{"compound": "MnFe2Pd9", "space_group": "#123", "method": "r2SCAN meta-GGA", "cell volume [Å³]": 174.2, "number of formula units Z": 1}
{"compound": "Pb3GeBr8", "space_group": "#166", "method": "r2SCAN+rVV10", "volume of the unit cell (hexagonal axes, Z = 3) [Å³]": 1207, "volume per atom [Å³]": 33.52}
{"compound": "TlAgBi2SnSe2S3", "space_group": "#160", "method": "r2SCAN+rVV10", "unit cell volume (hexagonal axes) [Å³]": 760.2, "number of atoms in the cell": 30, "volume per atom [Å³]": 25.34}
{"compound": "LaAgPt2In2", "space_group": "#66", "method": "DFT (PBEsol)", "cell volume (24 atoms) [Å³]": 499.9}
{"compound": "ZrTi2N4", "space_group": "#91", "method": "r2SCAN meta-GGA", "unit cell volume [Å³]": 329.8, "number of atoms in the cell": 28}
{"compound": "Sr2Ca2Zn2P2BiSb", "space_group": "#8", "method": "r2SCAN meta-GGA", "conventional cell volume (Z = 2) [Å³]": 538.4, "volume per atom [Å³]": 26.92}
{"compound": "HfRh", "space_group": "#63", "method": "r2SCAN meta-GGA", "volume of the conventional unit cell (8 atoms) [Å³]": 140.3}
{"compound": "LiMgPt3Si", "space_group": "R3m", "method": "DFT (PBEsol)", "conventional cell volume (hexagonal axes) [Å³]": 279.6, "number of atoms in the cell": 18, "volume per atom [Å³]": 15.53}
{"compound": "CaAu2Ge2", "space_group": "#139", "method": "HSE06 hybrid DFT", "conventional cell volume [Å³]": 205.3, "number of formula units Z": 2}
{"compound": "MgWS4", "space_group": "#13", "method": "DFT-LDA", "unit cell volume (12 atoms) [Å³]": 233.5, "volume per atom [Å³]": 19.46}
{"compound": "Na3Tl2Br5", "space_group": "#12", "method": "PET-MAD-S 1.6 (machine-learned potential)", "cell volume V (20 atoms) [Å³]": 625.1}
{"compound": "4H-Ag", "method": "DFT (PBEsol)", "unit cell volume [Å³]": 66.60, "number of atoms in the cell": 4, "volume per atom [Å³]": 16.65}
{"compound": "V2MoSi5C8", "space_group": "#160", "method": "r2SCAN meta-GGA", "volume of the conventional unit cell (hexagonal axes) [Å³]": 525.6, "number of formula units Z": 3}
{"compound": "Cd3Hg2Se5", "space_group": "#119", "method": "HSE06 hybrid DFT", "conventional cell volume [Å³]": 583.7, "number of atoms in the cell": 20}
{"compound": "VHf2TaC4", "space_group": "R-3m", "method": "r2SCAN meta-GGA", "unit cell volume (hexagonal axes) [Å³]": 268.8, "number of formula units Z": 3}
{"compound": "RhScAl2S6", "space_group": "R-3", "method": "PET-OMat-S (machine-learned potential)", "unit-cell volume (hexagonal axes) [Å³]": 566.7, "number of atoms in the cell": 30}
{"compound": "Bi15Sc16RuS48", "space_group": "R3", "method": "r2SCAN meta-GGA", "conventional cell volume (hexagonal axes) [Å³]": 5702, "number of formula units Z": 3}
{"compound": "Hf2CrMn3", "space_group": "R-3m", "method": "DFT (PBEsol)", "conventional cell volume (hexagonal axes) [Å³]": 248.3, "number of atoms in the cell": 18}
{"compound": "double perovskite Cs2NaBiCl6", "method": "vdW-DF2", "conventional cell volume (Z = 4) [Å³]": 1350}
{"compound": "KV(SO4)2", "space_group": "#148", "method": "r2SCAN+U", "volume of the conventional unit cell (hexagonal axes, 36 atoms) [Å³]": 473.8}
{"compound": "Li3Ag2Cu", "space_group": "Amm2", "method": "DFT (PBEsol)", "unit cell volume (12 atoms) [Å³]": 179.3, "volume per atom [Å³]": 14.94}
{"compound": "Ni2PtPd", "space_group": "#123", "method": "EAM (force field)", "conventional cell volume [Å³]": 51.04, "number of atoms in the cell": 4}
{"compound": "ZnTiN2", "space_group": "Pna21", "method": "r2SCAN meta-GGA", "cell volume [Å³]": 191.7, "number of formula units Z": 4, "volume per atom [Å³]": 11.98}
{"compound": "ZrSiO4", "space_group": "#166", "method": "MACE-MPA-0 (machine-learned potential)", "unit-cell volume (hexagonal axes, Z = 3) [Å³]": 174.3, "volume per atom [Å³]": 9.683}